Q: What does r²SCAN give for SrBe2N2 (I4/mcm) (at T = 300 K)?
A: The v_median of heat carriers along the axis of smallest κ is 3.1 km/s and the median heat-carrier lifetime in the least thermally conductive direction is 8.4 ps.

Task: estimate the r²SCAN result for B19 MoRh (at T = 600 K).
Answer: v_median of heat carriers along the axis of smallest κ 1.6 km/s and median heat-carrier lifetime in the least thermally conductive direction 5.8 ps

Q: What does r²SCAN+rVV10 give for Mg3Si2O5(OH)4 (P31m) (at 300 K)?
A: The median velocity of phonons carrying heat along the best-conducting direction is 3.9 km/s.

Q: What does r²SCAN+rVV10 give for PdGeO4 (C2/m) (at T = 300 K)?
A: The median velocity of phonons carrying heat along the best-conducting direction is 4.1 km/s and the median relaxation time τ of the heat carriers in the direction of maximum thermal conductivity is 20 ps.